- CuMn2Te4 (space group Fd-3m): r2SCAN+rVV10 C11 78.8 GPa, C12 47.5 GPa, C44 21.2 GPa
- bixbyite indium oxide, vacancy–H defect pair (v_In–H_i): hybrid DFT (HSE06) (remark: the host may rearrange around v_In–H_i(+2); shallow levels aren't counted) highest stable charge state 2 e
- GaSbO4 (space group I41md): DFT (r2SCAN) max. EO coefficient r_ij 0.45 pm/V, largest product of the cubed refractive index and the Pockels coefficient 4.03 pm/V, max. EO figure of merit n³r/ε_r (ε_r parallel to the field) 0.40 pm/V
- HfMn6Sn6 (space group P6/mmm): DFT (r2SCAN) atomic volume 18.7 Å³/atom
- CaBiO3 (space group R3): DFT (r2SCAN) incompressibility 98 GPa
- (110)-oriented Nb2BN surface (space group Cmcm), top layer Nb, then N, Nb and B: DFT (r2SCAN) specific surface energy 3.33 J m⁻²
- SrPtIn (space group Pnma): DFT (r2SCAN) current spin polarization P (majority minus minority) 0.00 %, smallest principal plasma frequency 3.40 eV, largest principal value of the plasma frequency tensor 4.69 eV, ρλ product 19.1 10⁻¹⁶ Ω m², resistivity times electron mean free path along the axis where the product is smallest 12.8 10⁻¹⁶ Ω m², highest ρλ among the transport axes 27.9 10⁻¹⁶ Ω m²
- RbRuTeO6 (space group P312): r2SCAN shifted to the HSE06 gap long-wavelength index of refraction 2.02, optical permittivity ε_opt 4.07, refractive index n (λ = 589 nm) 2.16, birefringence in the long-wavelength limit 0.265, birefringence (λ = 589 nm) 0.406, direct-transition absorption onset at α = 1 × 10⁴ cm⁻¹ 2.40 eV
- Cu8Al15RhO32 (space group C2/m): r2SCAN+U maximum local magnetic moment 0.74 μ_B, magnetic polarization J 0.00 T, magnetic energy difference ΔE = E_other − E_FM (lowest-energy other order) -4 meV per magnetic atom
- Ag2Nb2(P2O7)3 (space group P6_3/m): DFT (r2SCAN) zz component of the Nb electric-field-gradient tensor in its principal axis system 1.05 ×10²¹ V/m², η_Q(Nb) 0.00, abs(C_Q) for Nb 8.13 MHz, highest Nb NQR frequency 1.36 MHz, zz component of the P electric-field-gradient tensor in its principal axis system -5.35 ×10²¹ V/m², η_Q(P) 0.63
- LiMgBN2 (space group I-4m2): HSEsol calculated bandgap energy 3.67 eV
- AlSiSbN4 (space group R3): hybrid DFT (HSE06) electron effective mass m* 0.40 m₀